## U₂MnCs₂Te₆ (C2/m)
r²SCAN+rVV10 results
PDOS(EF) of manganese 3d orbitals per eV per atom of Mn: 0.013
PDOS(EF) of uranium 6d orbitals per eV per atom of U: 0.060
PDOS(EF) of uranium 5f orbitals per eV per atom of U: 0.72
PDOS(EF) of tellurium 5s orbitals per eV per atom of Te: 0.004
PDOS(EF) of tellurium 5p orbitals per eV per atom of Te: 0.054

## Sr₇O₁₃B₄ (C2/c)
DFT-HSE06 results
computed electronic band gap: 5.77 eV

## ordered GeS₀.₂Se₀.₆Te₀.₂(112̄0) slab (R3m), 7.9 Å film
DFT-r2SCAN results
specific surface energy: 0.23 J/m^2

## SrLiAs (P-6m2)
DFT-r2SCAN results
average electron effective mass: 0.78 mₑ

## RuKH₂Cl₈ (P1̄)
DFT-HSE06 results
computed direct gap Eg^dir: 1.95 eV

## neodymium monoantimonide (Fm3̄m)
r²SCAN+rVV10 results
Re(ε) at 633 nm: 7.8
imaginary part of the dielectric function at 633 nm: 11

## Hf2SnSSe5 (Cm), +1% uniaxial strain along [010]
vdW-DF2 results
min. optical phonon freq. at Γ (imag. as negative): 31.78 cm-1

## RhLa₂CaSr (P4/mmm)
MACE-MPA-0 (machine-learned potential) results
remark: without LO-TO splitting
highest-frequency Γ mode without LO–TO splitting: 177 cm-1

## ThAsSe (P4/nmm)
DFT-r2SCAN results
CIELAB lightness L*: 58
redness (a*): 3
CIELAB b*: -9
chroma in the CIE L*a*b* colour space: 10

## zincite (zinc monoxide), vacancy-F pair (V_O–F_O)
PBE0 results
trap level Et − Ev (3+/1+): 1.56 eV

## perite (BiPbO₂Cl)
DFT-r2SCAN results
ratio of bulk modulus to shear modulus: 2.20
longitudinal wave velocity: 3.21 km s⁻¹
transverse wave speed cT: 1.71 km s⁻¹
Debye-averaged speed of sound: 1.91 km s⁻¹
Debye temperature: 210 K
amorphous limit of the lattice thermal conductivity: 0.50 W/(m K)

## Ta₃GeB (Cmcm)
DFT-r2SCAN results
reflectance at a wavelength of 450 nm: 46 %
reflectance at a wavelength of 550 nm: 50 %
reflectance at a wavelength of 633 nm: 53 %
reflectance at a wavelength of 650 nm: 54 %

## Sn₅Te₆ (R3̄m)
r²SCAN+rVV10 results
Re(ε) at 633 nm: 18
imaginary part of the dielectric function at 633 nm: 43

## ScAsTe (P4/nmm)
DFT (LDA) results
remark: without LO-TO splitting
highest-frequency Γ mode without LO–TO splitting: 239 cm-1

## AuCaBa₃ (Pm3̄m)
DFT-r2SCAN results
Re(ε) at 633 nm: -7.9
imaginary part of the dielectric function at 633 nm: 5.1

## Ba2CdP2 (Cmc21)
r²SCAN+rVV10 shifted to the HSE06 gap results
long-wavelength index of refraction: 2.94
electronic contribution to the dielectric constant: 8.65
refractive index at a wavelength of 589 nm: 3.55
birefringence Δn at long wavelengths: 0.023
birefringence Δn at 589 nm: 0.118
photon energy at which the direct absorption coefficient reaches 1 μm⁻¹: 1.63 eV